First-principles data

According to MACE-MPA-0 (machine-learned potential), TiAu4 (I4/m) (+1.5% uniaxial strain along [100], other dimensions held) has a lowest q = 0 optical phonon frequency ν_opt (minus sign if imaginary) of 53.96 cm-1.
At the SevenNet-0 (machine-learned potential) level, VGe2 (I4/mmm, No. 139) shows a lowest q = 0 optical phonon frequency ν_opt (minus sign if imaginary) of 118.3 cm-1.
According to r2SCAN meta-GGA, SrHfO3 (R-3, No. 148) (-1% (0001) biaxial strain) has a lowest q = 0 optical phonon frequency ν_opt (minus sign if imaginary) of 116.1 cm-1, a direction-averaged optical dielectric constant of 3.627, a long-wavelength refractive index n∞ averaged over polarisation directions of 1.904 and a double refraction (ne − no) of -0.079.
At the r2SCAN meta-GGA level, VBiO5 (C2/c, No. 15) (+1.5% (001) biaxial strain) shows a lowest q = 0 optical phonon frequency ν_opt (minus sign if imaginary) of 37.58 cm-1.
According to MACE-MPA-0 (machine-learned potential), ZnBiP (I212121, No. 24) has a lowest q = 0 optical phonon frequency ν_opt (minus sign if imaginary) of 32.66 cm-1.
According to r2SCAN meta-GGA, CsKH2I4 (I422, No. 97) has a lowest q = 0 optical phonon frequency ν_opt (minus sign if imaginary) of 18.84 cm-1, a direction-averaged optical dielectric constant of 3.158, a long-wavelength refractive index n∞ averaged over polarisation directions of 1.777 and a double refraction (ne − no) of -0.238.
According to r2SCAN meta-GGA, Al3B4N7 (R3m) (at 2.5 GPa) has a lowest q = 0 optical phonon frequency ν_opt (minus sign if imaginary) of 117.5 cm-1, a lattice thermal conductivity (κxx + κyy + κzz)/3 at room temperature of 48.10 W/(m K), a κL (⊥ c, 300 K) of 49.23 W/(m K), a c-axis lattice thermal conductivity at room temperature of 45.85 W/(m K) and a κl,avg (300 K, no isotope scattering) of 49.25 W/(m K).
According to HSE06 hybrid DFT, Cu2La2Sb2N (I4/mmm) has a lowest q = 0 optical phonon frequency ν_opt (minus sign if imaginary) of 29.15 cm-1.
At the DFT (PBEsol) level, MoNi2 (Fd-3m, No. 227) (lattice parameters set to NbNi2 values) shows a lowest q = 0 optical phonon frequency ν_opt (minus sign if imaginary) of 97.11 cm-1.
According to MACE-MPA-0 (machine-learned potential), ScGa2AlSb4 (C2/m, No. 12) has a lowest q = 0 optical phonon frequency ν_opt (minus sign if imaginary) of 27.66 cm-1.
According to PBEsol+U, Li6S2Se (I4/mmm, No. 139) has a lowest q = 0 optical phonon frequency ν_opt (minus sign if imaginary) of 118.0 cm-1.
At the PET-OMat-S (machine-learned potential) level, Pd5Au (Cmmm, No. 65) shows a lowest q = 0 optical phonon frequency ν_opt (minus sign if imaginary) of 101.9 cm-1.
According to PET-MAD-S 1.6 (machine-learned potential), InGa2BAs4 (R3m, No. 160) ((0001) in-plane biaxial strain of -2.4%, no out-of-plane cell relaxation) has a lowest q = 0 optical phonon frequency ν_opt (minus sign if imaginary) of 41.50 cm-1.
At the DFT (PBEsol) level, SrGeCl (R-3m, No. 166) shows a lowest q = 0 optical phonon frequency ν_opt (minus sign if imaginary) of 57.16 cm-1.
At the vdW-DF3-opt2 level, PtS2Cl2 (C2/m, No. 12) (+1.6% strain applied along the [010] axis) shows a lowest q = 0 optical phonon frequency ν_opt (minus sign if imaginary) of 99.05 cm-1.
According to DFT (PBEsol), VFe2Al (Fm-3m) (-0.5% biaxial strain in the (001) plane) has a lowest q = 0 optical phonon frequency ν_opt (minus sign if imaginary) of 237.3 cm-1.
At the HISS level, CaZnGa2Al (I-4m2, No. 119) ((001) in-plane biaxial strain of +3%, no out-of-plane cell relaxation) shows a lowest q = 0 optical phonon frequency ν_opt (minus sign if imaginary) of 82.45 cm-1.
According to HSE06 hybrid DFT, GaVO4 (P2/c) (on the lattice of GaTaO4) has a lowest q = 0 optical phonon frequency ν_opt (minus sign if imaginary) of -90.04 cm-1.
According to MACE-MPA-0 (machine-learned potential), cubic perovskite SrFeO3 (Pm-3m, No. 221) (+4.5% strain applied along the [001] axis) has a lowest q = 0 optical phonon frequency ν_opt (minus sign if imaginary) of 97.20 cm-1.
According to BLYP, SrCaBr2 (R-3m) (+1.5% uniaxial strain along [1-100]) has a lowest q = 0 optical phonon frequency ν_opt (minus sign if imaginary) of 11.44 cm-1.
According to HSE12, Heusler ZrPd2Al (Fm-3m, No. 225) has a lowest q = 0 optical phonon frequency ν_opt (minus sign if imaginary) of 38.17 cm-1.
According to DFT (PBEsol), chalcopyrite AgFeSe2 (I-42d) has a lowest q = 0 optical phonon frequency ν_opt (minus sign if imaginary) of 26.28 cm-1.
At the PET-OMAD-S (machine-learned potential) level, BaMgIn2 (Fm-3m, No. 225) shows a lowest q = 0 optical phonon frequency ν_opt (minus sign if imaginary) of 77.79 cm-1.
At the DFT (PBEsol) level, IrSbS (Pca21, No. 29) shows a lowest q = 0 optical phonon frequency ν_opt (minus sign if imaginary) of 106.8 cm-1, a lattice thermal conductivity (κxx + κyy + κzz)/3 at room temperature of 25.34 W/(m K) and a κl,avg (300 K, no isotope scattering) of 25.82 W/(m K).